r2SCAN+U run on Cr2P3TeO12 in Cc finished: formation energy = -2.2 eV/atom
DFT (r2SCAN) run on CaAuZn3 in Cmcm finished: formation energy = -0.4 eV/atom
r2SCAN+rVV10 run on TiHfSSe3 in P3m1 finished: formation energy = -1.5 eV/atom
r2SCAN+rVV10 run on HgLaCsTe3 in Cmcm, orthorhombic finished: formation energy = -1.3 eV/atom
SevenNet-l3i5 (machine-learned potential) run on W5Ti in P-3m1, trigonal finished: formation energy = -0.1 eV/atom
DFT-LDA run on GaCoSc2Ge in C2/m, monoclinic (remark: doubtful: it includes the strain energy of another functional's geometry) finished: formation energy = -0.7 eV/atom
vdW-DF-cx run on GaInZnSe3Te in P1, triclinic, P1 ordering, 50% unlike pairs (remark: doubtful: it includes the strain energy of another functional's geometry) finished: formation energy = -0.5 eV/atom
optB86b-vdW run on Sn5Se6 in C2/m finished: formation energy = -0.4 eV/atom